HSE06 hybrid DFT run on Ba₄CN₄ (Pnma) finished: calculated band gap = 2.02 eV
r2SCAN meta-GGA run on B₂MoNb (Amm2) finished: calculated band gap = 0.00 eV
r2SCAN meta-GGA run on CLuNa₂O₇P (P2₁/m) finished: calculated band gap = 5.14 eV
HSE06 hybrid DFT run on alpha-niobium dioxide finished: calculated band gap = 1.50 eV [experiment: band gap = 0.88 eV]
DSH run on O₂RbSb (C2/c) finished: calculated band gap = 4.51 eV
HSE06 hybrid DFT run on Cs3Y3NpSe8 (R-3m) finished: calculated band gap = 2.24 eV
r2SCAN meta-GGA run on mercurous nitrate (HgNO₃) (P2₁) finished: calculated band gap = 3.24 eV
HSE06 hybrid DFT run on RbKCdPb (Ama2) finished: calculated band gap = 0.35 eV